{"compound": "lanthanum oxide chloride (LaOCl)", "space_group": "#129", "method": "PBEsol", "unit cell volume (Z = 2) [Å³]": 113.3}
{"compound": "Rh₃Ru", "space_group": "#194", "method": "SG4", "unit cell volume (8 atoms) [Å³]": 107.7}
{"compound": "Sn₂Cu₃O₅", "space_group": "#12", "method": "r2SCAN+rVV10", "unit cell volume [Å³]": 470.0, "number of formula units Z": 4}
{"compound": "PdLiH", "space_group": "#123", "method": "PBE", "unit cell volume (Z = 1) [Å³]": 30.75}
{"compound": "mercury monobromide (HgBr)", "space_group": "#139", "method": "r2SCAN+D3(BJ)", "unit cell volume [Å³]": 243.5, "number of atoms in the cell": 8}
{"compound": "ZnPtGe₄N₄", "space_group": "#132", "method": "PET-MAD-S 1.6 (machine-learned potential)", "unit cell volume [Å³]": 617.9, "number of atoms in the cell": 20, "volume per atom [Å³]": 30.90}
{"compound": "K2CdSnS4", "space_group": "I-42m", "method": "PBEsol", "unit cell volume [Å³]": 397.1, "number of formula units Z": 2}
{"compound": "Zn2P2S6", "space_group": "R-3", "method": "r2SCAN+rVV10", "unit cell volume (hexagonal axes) [Å³]": 591.0, "number of formula units Z": 3, "volume per atom [Å³]": 19.70}
{"compound": "Hf₃YN", "space_group": "#31", "method": "r2SCAN", "unit cell volume (10 atoms) [Å³]": 201.1, "volume per atom [Å³]": 20.11}
{"compound": "Pb₂MgS₂Se", "space_group": "#107", "method": "r2SCAN", "unit cell volume [Å³]": 305.0, "number of formula units Z": 2, "volume per atom [Å³]": 25.41}
{"compound": "Y₂MgSiO₆", "space_group": "#148", "method": "SevenNet-l3i5+D3(BJ) (machine-learned potential)", "unit cell volume (hexagonal axes, 30 atoms) [Å³]": 312.3}
{"compound": "Ti₂PbBaO₆", "space_group": "#107", "method": "MACE-MPA-0 (machine-learned potential)", "remark": "doubtful: it relaxed to a cell whose proportions differ from the given one's by over 8%", "unit cell volume [Å³]": 277.1, "number of formula units Z": 2}
{"compound": "thorium titanate (ThTi₂O₆)", "space_group": "#12", "method": "r2SCAN+rVV10", "unit cell volume [Å³]": 230.0, "number of atoms in the cell": 18, "volume per atom [Å³]": 12.78}
{"compound": "ZnEuGe", "space_group": "#194", "method": "r2SCAN", "unit cell volume [Å³]": 135.5, "number of formula units Z": 2}
{"compound": "chromium(VI) sulfide (CrS₃)", "space_group": "#40", "method": "LDA", "unit cell volume [Å³]": 332.2, "number of formula units Z": 4}
{"compound": "SnTi2O6", "space_group": "C222", "method": "PBEsol", "unit cell volume [Å³]": 378.6, "number of atoms in the cell": 18}
{"compound": "GaAlCdS₂Te₂", "space_group": "#5", "method": "r2SCAN", "unit cell volume (14 atoms) [Å³]": 388.2}
{"compound": "2H-MoTe2", "space_group": "P63/mmc", "method": "LDA", "unit cell volume [Å³]": 144.4, "number of atoms in the cell": 6}
{"compound": "SrNaI₂Br", "space_group": "#62", "method": "r2SCAN", "unit cell volume [Å³]": 704.0, "number of formula units Z": 4}
{"compound": "Tl₂KAsBr₆", "space_group": "#148", "method": "r2SCAN+rVV10", "unit cell volume (hexagonal axes) [Å³]": 1024, "number of formula units Z": 3}
{"compound": "NaCl-type gadolinium monoarsenide", "method": "revPBE", "unit cell volume [Å³]": 209.1, "number of formula units Z": 4}
{"compound": "In2AsN", "space_group": "P3", "method": "r2SCAN+rVV10", "unit cell volume [Å³]": 1617, "number of formula units Z": 19}
{"compound": "MgZnHg2SeTe3", "space_group": "Pmm2", "method": "MACE-MPA-0 (machine-learned potential)", "unit cell volume [Å³]": 263.0, "number of formula units Z": 1, "volume per atom [Å³]": 32.87}
{"compound": "Zn5TeSe4", "space_group": "I-4m2", "method": "r2SCAN+rVV10", "unit cell volume [Å³]": 470.2, "number of formula units Z": 2}
{"compound": "TaCaO₃", "space_group": "#140", "method": "r2SCAN", "unit cell volume (Z = 4) [Å³]": 248.2, "volume per atom [Å³]": 12.41}
{"compound": "Pb₂Cs₂Cl₃I₃", "space_group": "#25", "method": "PBE", "unit cell volume [Å³]": 451.7, "number of formula units Z": 1}
{"compound": "MgCrSb", "space_group": "P4/nmm", "method": "r2SCAN+rVV10", "unit cell volume [Å³]": 125.1, "number of atoms in the cell": 6}
{"compound": "VTlBa₂O₆", "space_group": "#87", "method": "r2SCAN", "remark": "doubtful", "unit cell volume (20 atoms) [Å³]": 279.3}
{"compound": "AgNaCO₃", "space_group": "#194", "method": "MACE-MPA-0+D3(BJ) (machine-learned potential)", "unit cell volume [Å³]": 154.8, "number of formula units Z": 2, "volume per atom [Å³]": 12.90}
{"compound": "MgCa₂S₃", "space_group": "#164", "method": "r2SCAN", "unit cell volume [Å³]": 127.3, "number of formula units Z": 1}
{"compound": "CoZnB", "space_group": "#129", "method": "LDA", "unit cell volume (6 atoms) [Å³]": 58.78}
{"compound": "Li2MgZrF8", "space_group": "I-4", "method": "LDA", "unit cell volume [Å³]": 236.6, "number of atoms in the cell": 24}